{"formula": "monoclinic Ca2GeS4", "sg": "No. 11", "xc": "HSE06", "formation energy [eV/atom]": -1.43}
{"formula": "monoclinic ZnBeSe2 (11-3) surface", "sg": "No. 8", "case": "top layer Se, then ZnBeSe, from the bulk band edges", "xc": "r2SCAN", "surface ionization energy [eV]": 6.01}
{"formula": "silicon clathrate V", "xc": "r2SCAN", "bulk over shear modulus": 1.65, "longitudinal sound speed [km/s]": 8.62, "transverse sound speed [km/s]": 4.99, "mean sound speed [km/s]": 5.54, "Debye temperature [K]": 577, "minimum lattice thermal conductivity [W/(m K)]": 1.3, "lab value": "Si (Fd-3m): longitudinal speed of sound 8430 m/s, or 8.43 km/s, Debye temperature 640 K; Si (cubic, Fd-3m): transverse speed of sound 5.344 km/s (0 K)"}
{"formula": "C12H24N3O12Tb", "sg": "R3", "xc": "HSE06", "remark": "4f levels left out", "theoretical least direct gap [eV]": 6.71}
{"formula": "rhombohedral VMoMnFeAl", "sg": "No. 160", "xc": "r2SCAN", "volume [Å³/atom]": 13.7}
{"formula": "tetragonal BSi2As", "sg": "No. 122", "case": "+1.5% biaxial strain parallel to (001)", "xc": "B3PW91", "volume [Å³/atom]": 16.6}
{"formula": "Immm K2PtS2(011) on Fm-3m NaCl(100)", "xc": "r2SCAN+rVV10", "work of separation [J/m²]": 0.250, "shortest distance across [Å]": 3.18, "interface dipole [eV]": -0.0826}
{"formula": "monoclinic In2Ga4Sb5P", "sg": "No. 8", "xc": "PET-OMAD-S (machine-learned potential)", "longitudinal speed of sound in a polycrystal [km/s]": 3.769, "transverse speed of sound in a polycrystal [km/s]": 2.014, "elastic Debye temperature [K]": 218.6}
{"formula": "rhombohedral BaSrTe2", "sg": "No. 166", "case": "-1.5% uniaxial strain parallel to [11-20]", "xc": "SG4", "energy relative to the unstrained cell [meV/atom]": 1.061, "uniaxial stress, positive in tension [GPa]": -0.572}
{"formula": "monoclinic CsTaWO5F2 (100) surface", "sg": "No. 8", "xc": "r2SCAN+rVV10", "remark": "may be polar", "surface energy [J/m2]": 1.01}
{"formula": "tetragonal MoMnRh6", "sg": "No. 123", "xc": "r2SCAN", "states at the Fermi level per eV per atom of its element (Mo 4d)": 0.53, "states at the Fermi level per eV per atom of its element (Mn 3d)": 0.31, "states at the Fermi level per eV per atom of its element (Rh 4d)": 0.64}
{"formula": "Pb2TeCl2", "sg": "P-3m1", "xc": "r2SCAN", "remark": "without LO-TO splitting", "highest zone-center phonon frequency [cm-1]": 169}